Formula  Space group  Theory  Remark  Magnetic moment [μB/formula unit]
Ga2Mn3Ni3  P-6m2  DFT (r2SCAN)  -  0.00
K2LiLuF6  Fm-3m  r2SCAN+rVV10  -  0.00
CaCl6Cr  R-3  DFT (r2SCAN)  another spin order may be lower  2.0
CoF6GaK  P312  DFT (r2SCAN)  another spin order may be lower  3.00
Ta3N5  Cmcm  r2SCANh  -  0.00
HgReO3  P21/m  r2SCAN+rVV10  the magnetic order is undecided  0.48
Cs2LiCrH6  P-3m1  WC  other calculations of this phase find no net moment  3.0
Mn3Ga2Al  Cmmm  DFT (PBEsol)  other calculations of this phase find no net moment  7.06
CaTiCu2  P4/mmm  MS-PBEl  another spin order may be lower  0.58
F7KSc2  Cmmm  DFT (r2SCAN)  -  0.00
BMn  Cmcm  hybrid DFT (HSE06)  -  2.94
Ba2MnVO6  Pmm2  DFT (PBE)  another spin order may be lower  3.57
BeK2P2Zn  Pmmn  hybrid DFT (HSE06)  -  0.00
Pd4Si4Ti3  Immm  DFT (r2SCAN)  -  0.00
Ba3Ir(CN)3  P63/m  DFT (r2SCAN)  -  0.00
Ca2Mg2Y3  Cmmm  DFT (r2SCAN)  -  0.34